Calculated properties

We ran HSE06 + SOC on electrons as charge carriers in chalcopyrite-type LiPN2 and found that its S (300 K, doping 1e+18 cm⁻³) is -387 uV/K, its S (300 K, doping 1e+19 cm⁻³) is -197 uV/K and its S (300 K, doping 1e+20 cm⁻³) is -60 uV/K.
When p-type conduction in CsAlSiO4 (space group Pna2_1, orthorhombic) is calculated with r2SCAN + SOC, the S (300 K, doping 1e+18 cm⁻³) is 737 uV/K, the S (300 K, doping 1e+19 cm⁻³) is 539 uV/K, the S (300 K, doping 1e+20 cm⁻³) is 344 uV/K and the S (300 K, doping 1e+21 cm⁻³) is 163 uV/K.